Simulation summary

[r2SCAN] Mg2BiN (space group R-3m), (11-20) surface, 6.6 Å film: mean distance to the nearest neighbour = 2.307 Å, distance between the film's outermost nuclei = 4.890 Å, shortest distance between two atoms = 1.987 Å
[PBEsol] RuZn3, film with its surfaces parallel to the (100) planes, approximately 7 Å thick, with Li on the outermost Zn sites: mean distance to the nearest neighbour = 2.524 Å, height between the outermost atoms = 6.215 Å, distance from a replaced site to the nearest atom of the rest of the film = 2.623 Å
[r2SCAN] La4Sc (space group I4/mmm), (101) facet, slab thickness = 3.6 Å: mean distance to the nearest neighbour = 3.439 Å, distance between the film's outermost nuclei = 2.587 Å, shortest distance between two atoms = 3.337 Å
[r2SCAN] TaPd3 (space group I4/mmm), lattice parameters set to TaNi3 values: mean distance to the nearest neighbour = 2.544 Å, mean distance from the Pd site to its 12 nearest neighbours = 2.571 Å
[r2SCAN] ordered Mg0.2Cd0.8S0.6Te0.4 (space group R3m), lattice parameters set to MgZn4S3Te2 values: mean distance to the nearest neighbour = 2.462 Å, mean distance from the Cd site to its 4 nearest neighbours = 2.480 Å
[PBEsol] Zr2MoCoIr2Si3 (space group Amm2), lattice parameters set to Ti2MoCoIr2Si3 values: mean distance to the nearest neighbour = 2.413 Å, mean distance from the Zr site to its 15 nearest neighbours = 2.887 Å
[PBEsol] Ga4As3Bi (space group P-43m), +3% shear deformation between [001] and [110]: mean distance to the nearest neighbour = 2.506 Å
[PBEsol] EuCrO4 (space group I41/amd), (110) surface, 7.7 Å film: mean distance to the nearest neighbour = 1.777 Å, distance between the film's outermost nuclei = 7.107 Å, shortest distance between two atoms = 1.637 Å